Calculated properties

- Al2Cd3O6 [R3m, no. 160]: MACE-MPA-0 (machine-learned potential) isotropic shear modulus μ (Hill approximation) 19.63 GPa, modulus of elasticity (Hill average) 55.97 GPa, elastic stiffness coefficient c11 142.4 GPa, elastic stiffness coefficient c12 111.3 GPa, elastic stiffness coefficient c13 92.40 GPa, elastic stiffness coefficient c33 288.4 GPa
- Zn2AuBa4 [Cmcm, no. 63]: r²SCAN per-atom electron population of the occupied Ba(5p) states 6.0, occupied Ba 5p band centre relative to EF -14.54 eV, per-atom electron population of the occupied Au(5d) states 9.9, occupied Au 5d band centre relative to EF -4.57 eV, per-atom electron population of the occupied Zn(3d) states 10, occupied Zn 3d band centre relative to EF -7.37 eV
- Rh6CaSi4 [P-6m2, no. 187]: r²SCAN real part of the dielectric function at 633 nm 3.1, imaginary part of the dielectric constant at a wavelength of 633 nm 22
- indium(II) telluride [R3m, no. 160]: r2SCAN+rVV10 and r2SCAN elastic stiffness C11 57.4 GPa, elastic stiffness C12 18.1 GPa, elastic stiffness C13 10.8 GPa, elastic stiffness C33 27.6 GPa, elastic stiffness C44 9.5 GPa, elastic stiffness C14 2.7 GPa
- Sb8Se3S9 [P-1, no. 2]: HSE06 undoped Seebeck coefficient at 900 K in the density-of-states scattering model -880 μV K⁻¹
- HfCoNaS3 [P21/m, no. 11]: r²SCAN average volume per atom 19.6 Å3/atom
- Ag2CuLa [C2/c, no. 15]: r²SCAN orbital-resolved DOS at EF for La 5d (eV⁻¹ per La atom) 1.25, orbital-resolved DOS at EF for La 4f (eV⁻¹ per La atom) 0.12, orbital-resolved DOS at EF for Cu 3d (eV⁻¹ per Cu atom) 0.11, orbital-resolved DOS at EF for Ag 4d (eV⁻¹ per Ag atom) 0.045
- CaW3O9 [P21/m]: r2SCAN+U bandgap calculated with spin–orbit coupling (SOC) 0.00 eV
- Ga4InN2As3 [R3m, no. 160], at 1.5 GPa: GGA-PBEsol (remark: without LO-TO splitting) top zone-centre optical mode 612 cm^-1
- BaAsF [Cmcm, no. 63], -2% biaxial strain in the (001) plane: GGA-PBEsol average volume per atom 22.4 Å3/atom
- TiInAg3Se4 [P-43m, no. 215]: r2SCAN+rVV10 (remark: without LO-TO splitting) top zone-centre optical mode 303 cm^-1
- ilmenite-type zinc metagermanate, holes in the valence band: PBEsol on HSE06 bands (remark: The mobility isn't shown to be converged with the carriers' mesh of wavevectors; At their thermal speed the carriers would travel less than 0.5 nm between collisions, so transport in bands, which the calculation assumes, doesn't hold) effective density of states (300 K) 88 ×10¹⁹ per cm³, modelled thermoelectric power at 1 × 10¹⁸ carriers/cm³ and 300 K 730 μV K⁻¹, calculated maximum power factor S²σ at room temperature 11 μW/(cm K²), optical permittivity ε_opt 3.90, low-frequency dielectric constant ε(0) 15.1, highest phonon energy ħω_max 88 meV
- SnScTlTe3 [P21/m, no. 11]: r2SCAN+rVV10 theoretical smallest direct band-gap energy Eg,dir 0.62 eV, bandgap calculated with spin–orbit coupling (SOC) 0.23 eV
- BaSi4O9 [P-6c2, no. 188], electron transport: r2SCAN + spin-orbit coupling thermopower S with 1e+18 carriers/cm³ at 600 K -528 μV K⁻¹, thermopower S with 1e+19 carriers/cm³ at 600 K -332 μV K⁻¹, thermopower S with 1e+20 carriers/cm³ at 600 K -152 μV K⁻¹, thermopower S with 1e+21 carriers/cm³ at 600 K -61 μV K⁻¹
- AlGa12InN14 [Pmm2, no. 25], temperature: 300, bands: hse06, doping: 19: Boltzmann transport at a constant relaxation time (r2SCAN's bands fitted to HSE06's, with spin-orbit coupling) Seebeck coefficient at room temperature and an electron concentration of 10¹⁹ cm⁻³ in the constant relaxation time approximation -124 μV K⁻¹, conductivity effective mass m*c for 10¹⁹ cm⁻³ n-type doping at room temperature 0.24 m₀, electron Fermi-surface complexity factor (carrier density 10¹⁹ cm⁻³, T = 300 K) 0.9, peak thermoelectric power factor (PF) for electrons at room temperature with a constant relaxation time of 10 fs 1.8 μW/(cm K²), maximum n-type power factor along the best axis at room temperature (τ = 10 fs) 2.1 μW/(cm K²), ratio of the maximum n-type power factor along the best axis to the worst-axis power factor at the same carrier concentration and 300 K 2.0
- SrMnTiP3O12 [Cc, no. 9]: r2SCAN+U per-atom electron population of the occupied Mn(3d) states 4.8, occupied Mn 3d band center relative to the valence band maximum -3.80 eV, per-atom electron population of the occupied Ti(3d) states 1.9, occupied Ti 3d band center relative to the valence band maximum -5.03 eV, per-atom electron population of the occupied P(3p) states 1.0, occupied P 3p band center relative to the valence band maximum -6.07 eV
- Fe2Ag2Sr3O5Se2 [I4/mmm, no. 139]: r²SCAN rigidity modulus 45.3 GPa, elastic modulus 117 GPa, Poisson's ratio 0.29, density ρ 6.10 g/cm³, hydrostatic bulk modulus 88.8 GPa, universal anisotropy factor AU 0.83
- VIrPdO6 [P-31c, no. 163], Mössbauer hyperfine parameters of 193Ir: r²SCAN iridium isomer shift referenced to metallic iridium -0.85 mm/s
- LaPtAuAl2, (100) film, about 9 Å thick (on the ordered crystal's own axes): MGGAC WF 3.95 eV
- SnNi2Sc2 [P4/mbm, no. 127]: r²SCAN formation energy from the elements -0.59 eV atom⁻¹
- gallium monotelluride [C2/m, no. 12]: r2SCAN+rVV10 electron effective mass 0.29 m₀
- InSnO4 [I-4m2, no. 119], -1.2% biaxial strain in the (110) plane: r²SCAN electronic DOS in a window of about ±0.2 eV centered on the Fermi energy 1.091 states/eV per atom, strain energy 1.333 meV atom⁻¹, mean in-plane stress (negative in compression) -1.164 GPa
- AlGaScY [F-43m, no. 216]: r²SCAN real part of the dielectric function at 633 nm -0.39, imaginary part of the dielectric constant at a wavelength of 633 nm 28
- BaSrCu2S2F2 [P4mm]: r2SCAN shifted to the HSE06 gap lowest photon energy with direct absorption coefficient α_dir ≥ 1 μm⁻¹ 2.94 eV, theoretical blueshift of the absorption onset from the bandgap 0.04 eV, lowest photon energy with direct absorption coefficient α_dir ≥ 10 μm⁻¹ 3.82 eV, direct contribution to the absorption coefficient at 589 nm 0.00 per μm, limiting efficiency of a 0.5-micrometre-thick solar cell based on the direct absorption spectrum 5.3 %
- Na (110) on top of ZrMo2 (111): r2SCAN+rVV10 work of separation 1.55 J/m^2, minimum distance across the interface d_min 3.01 Å, contact potential difference (CPD) -1.78 eV
- Sr2ScRh4As3 [P-4m2]: r²SCAN formation energy from the elements -0.93 eV atom⁻¹
- YBa2F8 [C2/m, no. 12]: r²SCAN Y–F nearest-neighbor distance 2.20 Å, F–F nearest-neighbor distance 2.55 Å, Ba–F nearest-neighbor distance 2.64 Å
- Y5CN4 [R-3m, no. 166]: r²SCAN elastic stiffness C11 306 GPa, elastic stiffness C12 87.4 GPa, elastic stiffness C13 82.7 GPa, elastic stiffness C33 315 GPa, elastic stiffness C44 110 GPa, elastic stiffness C14 0.9 GPa
- barium aluminum sulfide [I422, no. 97]: r2SCAN+rVV10 1D u_rms(Ba) at 298 K 0.114 Å, 1D u_rms(Al) at 298 K 0.102 Å, 1D u_rms(S) at 298 K 0.108 Å
- Sn3InIr4Sr2 [P-4m2, no. 115]: r²SCAN Ir–Sn nearest-neighbor distance 2.64 Å, Ir–In nearest-neighbor distance 2.69 Å, Sr–Sn nearest-neighbor distance 3.43 Å
- Cd2BiAg3O6 [C2/m, no. 12]: r²SCAN orientation-averaged linear expansion coefficient α(300 K) 6.9 ppm/°C, mean CLTE, 300 K to 1000 K 8.2 ppm/°C, mean linear CTE at room temperature (full QHA) 7.1 ppm/°C, average Gruneisen parameter at room temperature 0.88, rate of pressure rise with temperature at constant volume at room temperature 2.0 MPa/K, ΔVZP/V_static 0.63 % of volume
- SnZn2SiP4 [I-4, no. 82]: r2SCAN + spin-orbit coupling undoped Seebeck coefficient at 900 K in the density-of-states scattering model -429 μV K⁻¹